First-principles data

Calculations on La3RhSi3 (C2/m) with r2SCAN yield a net magnetic moment per formula unit of 0.00 μB.